Calculated properties

Within DD-RSH-CAM, hexagonal SrNiO3 [P63/mmc] (+2.4% biaxial strain in the (11-20) plane, other dimensions held) is found to have a calculated band gap of 4.11 eV.